Computed values

According to HSE06, MgAgGaSe₃ [Cm, no. 8] has a computed electronic band gap of 1.28 eV. According to r2SCAN, ZnNb₆Te₈ [P3̄, no. 147] has a zinc 3d density of states at the Fermi energy per eV per zinc atom of 0.00, a niobium 4d density of states at the Fermi energy per eV per niobium atom of 0.77, a tellurium 5s density of states at the Fermi energy per eV per tellurium atom of 0.007 and a tellurium 5p density of states at the Fermi energy per eV per tellurium atom of 0.20. According to r²SCAN+rVV10, Y₄AsTe₂Se [P2/m, no. 10] has a Drude plasma frequency of 3.48 eV, an rms Fermi velocity ⟨v_F²⟩^(1/2) of 5.89 ×10⁵ m/s, an electrical resistivity times electron MFP of 25.1 ×10⁻¹⁶ Ω m², a smallest principal plasma frequency of 2.68 eV, a maximum plasma energy ħω_p of 3.92 eV and a resistivity scaling figure of merit ρλ for the best axis of 20.2 ×10⁻¹⁶ Ω m². According to HSE06, CsYbBr₃ [Pm3̄m, no. 221] has a computed lowest direct bandgap of 2.99 eV, a computed fundamental gap including spin–orbit effects of 2.36 eV and a computed spin-orbit-corrected direct band-gap energy of 2.36 eV. At the HSE06 level, orthorhombic BiTaO₄ shows a formation energy of -2.26 eV/atom. At the PBEsol level, AlTaO₄ [F4̄3m, no. 216] shows a computed direct gap Eg,dir of 5.049 eV. According to r2SCAN, Pd₆SiSb₂ [P6̄2m, no. 189] has a palladium 4d density of states at the Fermi energy per eV per palladium atom of 0.30, a silicon 3p density of states at the Fermi energy per eV per silicon atom of 0.24, an antimony 5s density of states at the Fermi energy per eV per antimony atom of 0.18 and an antimony 5p density of states at the Fermi energy per eV per antimony atom of 0.58. According to r²SCAN+rVV10 with HSE06 band edges, Te on Zn's site in CdZnTe2 [P3m1] (in the growth that favours it most) (remark: further charges may be stable) has a defect formation energy with EF halfway between the VBM and CBM of 1.30 eV. According to r2SCAN, La₂B₃Br [P6̄m2, no. 187] has a reflectance dip wavelength of 510 nm and a reflectance R(λ_dip) of 35 %. According to r2SCAN, LiCaAs [Pnma, no. 62] (600 K) has a frequency ω at which the normalized cumulative κL of 100 nm grains reaches 50% of 82 cm^-1 and a frequency ω at which the normalized cumulative κL of 100 nm grains reaches 90% of 138 cm^-1. At the HSE06 level, Sr₅N₂S₂ [C2/m, no. 12] shows an electronic part of the relative permittivity (εel) of 4.80, a real part of the refractive index of 2.19, a birefringence of 0.043, a reflectance in the transparent region below the gap of 0.139 and an electronic dipole polarizability of 29.8 Å³ per formula unit. At the HSE06 + spin-orbit coupling level, p-type carriers in cubic Na₃SbS₄ shows a S at carrier concentration 1e+18 cm⁻³ and T = 300 K of 611 μV/K, a S at carrier concentration 1e+19 cm⁻³ and T = 300 K of 414 μV/K, a S at carrier concentration 1e+20 cm⁻³ and T = 300 K of 227 μV/K and a S at carrier concentration 1e+21 cm⁻³ and T = 300 K of 83 μV/K. At the HSE06+D3(BJ) level, ZrHf₂S₂Se₄ [P3m1, no. 156] shows an elastic constant C13 of 11.73 GPa, an elastic constant C33 of 57.92 GPa, an elastic constant C44 of 17.59 GPa and a Poisson's ratio (Voigt–Reuss–Hill average) of 0.206. As measured, Au2O3 (Fdd2) has a density of 11.33 g/cm³. According to r2SCAN, Au₂O₃ [P2₁/m, no. 11] (spin-unpolarized) has a volumetric mass density of 10.54 g/cm^3 and a cohesive energy (E_coh) of 3.18 eV/atom. At the HSE06 level, MoPt₄ [I4/mmm, no. 139] shows a near-Fermi-level density of states (DOS, window half-width ≈ 0.2 eV) of 0.643 states/eV per atom. According to r2SCAN, Sr₃Pd₈Cu [R3m, no. 160] has a spectral width of the hyperbolic regime of 0.00 eV and an average interband ε₂ between 800 and 2500 nm of 35. At the r2SCAN level, Mg₁₄HfSn [Amm2, no. 38] (remark: metallic, and in good metals electrons carry most of the heat) shows a B/G ratio of 2.10, a longitudinal acoustic velocity of 5.04 km/s, a sound velocity vT (shear mode) of 2.72 km/s, a Debye sound velocity vD of 3.04 km/s, a Debye temperature TD of 321 K and a κph,min of 0.74 W m-1 K-1. According to PBEsol, FrK2Ag3Bi2 [R-3m] has a formation energy of -0.24 eV/atom. According to r2SCAN, TiNbN₂ [P4/mmm, no. 123] ((001)-plane biaxial strain: +0.8%) (remark: doubtful) has a strain energy of 2.440 meV/atom. At the HSE06 level, BaLaFeTaO₆ [I4̄, no. 82] (under uniaxial strain of -0.8% in the [100] direction) shows a magnetization M of 0.40 μ_B/atom. According to HSE06, CdC10N2H8Br2 [Cmmm] has a computed lowest direct bandgap of 3.48 eV and a computed fundamental gap including spin–orbit effects of 3.00 eV. According to r²SCAN+rVV10, BaTe(100) grown on ScNbO₄(010) has an interface separation energy of 1.03 J/m^2, a shortest interatomic distance across the interface of 2.81 angstrom and an interface dipole of -0.354 eV. At the r²SCAN + spin-orbit coupling level, holes in Ca3P6O6N8 [P-3] shows a highest power factor normalised by the relaxation time at 300 K of 9.3 ×10¹⁰ W/(m K² s), a highest power factor normalised by the relaxation time at 600 K of 18 ×10¹⁰ W/(m K² s) and a highest power factor normalised by the relaxation time at 900 K of 23 ×10¹⁰ W/(m K² s). According to HSE06, KV4O8 [C2/m] has a computed electronic band gap of 1.33 eV. At the r²SCAN + spin-orbit coupling level, p-type carriers in BiCuW₂O₈ [P1̄, no. 2] (remark: The undoped crystal's own electrons and holes change the coefficient by 10 μV/K or more up to 10¹⁸ per cm³ at 600 K and up to 10¹⁹ at 900 K, and the second set's often at heavier doping and lower temperature too. Those values, of which some even have their sign reversed, hang on the gap, and on giving electrons and holes the same relaxation time. r2SCAN usually makes a gap too narrow. HSE06 gives these bands a gap of 1.81 eV; The holes are so heavy that they may hop rather than move in bands, which the calculation assumes) shows a S at carrier concentration 1e+18 cm⁻³ and T = 900 K of -372 μV/K, a S at carrier concentration 1e+19 cm⁻³ and T = 900 K of 214 μV/K, a S at carrier concentration 1e+20 cm⁻³ and T = 900 K of 389 μV/K and a S at carrier concentration 1e+21 cm⁻³ and T = 900 K of 193 μV/K. According to r2SCAN, Ti₄Ni₃Ga [R3̄m, no. 166] has an electron occupation of the 3d subshell per titanium atom of 2.9, a Ti 3d-band center vs. EF (occupied states) of -1.98 eV, an electron occupation of the 3d subshell per nickel atom of 8.8, a Ni 3d-band center vs. EF (occupied states) of -2.38 eV, an electron occupation of the 4s subshell per gallium atom of 1.2 and a Ga 4s-band center vs. EF (occupied states) of -7.26 eV. According to r2SCAN, WNiP [P6̄2m, no. 189] has an electron occupation of the 5d subshell per tungsten atom of 5.3, a W 5d-band center vs. EF (occupied states) of -3.53 eV, an electron occupation of the 3d subshell per nickel atom of 8.8, a Ni 3d-band center vs. EF (occupied states) of -3.12 eV, an electron occupation of the 3p subshell per phosphorus atom of 3.6 and a P 3p-band center vs. EF (occupied states) of -6.46 eV. According to r²SCAN+rVV10, Tl₂CdSe₄ [I4̄, no. 82] has an electron effective mass of 0.09 m_e. At the r2SCAN level, LaNi₅P₃ [Cmcm, no. 63] shows a lightness in the CIE L*a*b* color space of 75, an a* coordinate in CIELAB color space of 2, a colour coordinate b* of 6 and a C*ab of 6. At the PBEsol level, ordered Ba₀.₅Sr₀.₅MgSi₀.₅Ge₀.₅ [Imm2, no. 44] shows a bulk elastic modulus of 40 GPa. According to HISS, KAuSe₂ [P4/mbm, no. 127] ((100)-plane biaxial strain: -2%) has a lowest zone-center optical phonon frequency (negative if imaginary) of 17.88 cm^-1. According to HSE06, ordered Cd₀.₅Hg₀.₅Se₀.₂₅S₀.₅Te₀.₂₅ [Pm, no. 6] (uniaxial [010] strain of +2%, laterally clamped) has a computed direct gap Eg,dir of 0.348 eV.